First-principles data

## BaCaV2Ni2Sb4 (space group C222)
DFT (PBEsol) results
remark: another spin order may be lower
magnetic moment per formula unit: 2.38 μB

## Ir2O8RuTa (space group Cmm2)
DFT (PBE) results
remark: another spin order may be lower
net moment: 0.82 μB/formula unit

## FeMnTe2 (space group P-3m1)
r2SCAN meta-GGA results
remark: another spin order may be lower
magnetic moment: 5.05 μB/formula unit

## CrGaNbO8V (space group Cm)
HSE06 hybrid DFT results
remark: another spin order may be lower
total magnetic moment: 3.0 μB per formula unit

## CaMo2O6Th (space group Pmn21)
r2SCAN meta-GGA results
total spin moment: 0.00 μB per formula unit

## BaP2Pt2 (space group P4/mmm)
r2SCAN meta-GGA results
magnetic moment: 0.00 μB/formula unit

## Al5Ga4Rb3 (space group I-4m2)
r2SCAN meta-GGA results
magnetic moment: 0.00 μB/formula unit

## Co5Ni (space group Amm2)
r2SCAN meta-GGA results
net magnetic moment: 9.54 μB per formula unit

## YAuO3 (space group Pbcm)
r2SCAN meta-GGA results
net moment: 0.00 μB/formula unit

## Co2O7Y2 (space group Fd-3m)
r2SCAN meta-GGA results
magnetic moment per formula unit: 0.00 μB

## Sb2Te (space group R-3m)
r2SCAN+rVV10 results
magnetic moment: 0.00 μB per formula unit

## ErPtSb (space group F-43m)
r2SCAN+SOC results
remark: other calculations of this phase find no net moment
magnetic moment: 2.89 μB per formula unit